Calculated properties

Ba14SrIr [Imm2] | r²SCAN | energy above the hull (EAH): 88 meV per atom | cohesive energy: 2.34 eV/atom | total DOS at the Fermi energy: 0.83 per eV per atom | γ$_{bare}$: 31.2 mJ/(mol K²) | D$_{calc}$: 3.78 g/cm³ | ΔE$_f$ with SOC: 0.004 eV/atom
intermetallic LaAuZn$_{11}$ [C2/m] | r²SCAN | energy above the hull (EAH): 52 meV per atom | cohesive energy: 2.06 eV/atom | total DOS at the Fermi energy: 0.25 per eV per atom | γ$_{bare}$: 7.5 mJ/(mol K²) | D$_{calc}$: 8.37 g/cm³ | ΔE$_f$ with SOC: -0.250 eV/atom
In4GeS3 [Pmmn] | r2SCAN+rVV10 | energy above the hull (EAH): 125 meV per atom | cohesive energy: 3.40 eV/atom | total DOS at the Fermi energy: 0.20 per eV per atom | γ$_{bare}$: 3.68 mJ/(mol K²) | D$_{calc}$: 5.13 g/cm³
intermetallic PdPt$_4$Au$_2$ [Cmmm] | r²SCAN | energy above the hull (EAH): 67 meV per atom | cohesive energy: 4.79 eV/atom | total DOS at the Fermi energy: 1.15 per eV per atom | γ$_{bare}$: 18.97 mJ/(mol K²) | D$_{calc}$: 18.93 g/cm³ | ΔE$_f$ with SOC: 0.015 eV/atom
Mo$_8$Ga$_{40}$C (molybdenum gallium carbide) [R$\bar{3}$] | r²SCAN | energy above the hull (EAH): 89 meV per atom | cohesive energy: 3.45 eV/atom | total DOS at the Fermi energy: 0.37 per eV per atom | γ$_{bare}$: 42.1 mJ/(mol K²) | D$_{calc}$: 7.05 g/cm³
intermetallic LaCuAu$_2$ [C2/c] | r²SCAN | energy above the hull (EAH): 65 meV per atom | cohesive energy: 4.27 eV/atom | total DOS at the Fermi energy: 0.57 per eV per atom | γ$_{bare}$: 5.40 mJ/(mol K²) | D$_{calc}$: 11.9 g/cm³ | ΔE$_f$ with SOC: -0.608 eV/atom
Ba2InSnS5 [Cmc21] | r2SCAN+rVV10 | energy above the hull (EAH): 77 meV per atom | cohesive energy: 4.33 eV/atom | total DOS at the Fermi energy: 0.11 per eV per atom | γ$_{bare}$: 2.43 mJ/(mol K²) | D$_{calc}$: 4.66 g/cm³ | ΔE$_f$ with SOC: -1.446 eV/atom
Cu$_4$PtO$_5$ (copper platinum oxide) [P2/m] | r2SCAN+U | energy above the hull (EAH): 19 meV per atom | total DOS at the Fermi energy: 0.30 per eV per atom | γ$_{bare}$: 7.1 mJ/(mol K²) | D$_{calc}$: 7.81 g/cm³ | ΔE$_f$ with SOC: -0.765 eV/atom